DD-RSH-CAM with spin-orbit coupling run on layered perovskite NaLaTiO4 finished: calculated difference between the lowest direct and fundamental band gaps (E_dir − E_g) in DD-RSH-CAM = 0.07 eV
DD-RSH-CAM with spin-orbit coupling run on Be2SnSiP4 (I-4, No. 82) finished: calculated difference between the lowest direct and fundamental band gaps (E_dir − E_g) in DD-RSH-CAM = 0.22 eV
DD-RSH-CAM with spin-orbit coupling run on Hf2ZrGeO8 (I-42m, No. 121) finished: calculated difference between the lowest direct and fundamental band gaps (E_dir − E_g) in DD-RSH-CAM = 0.09 eV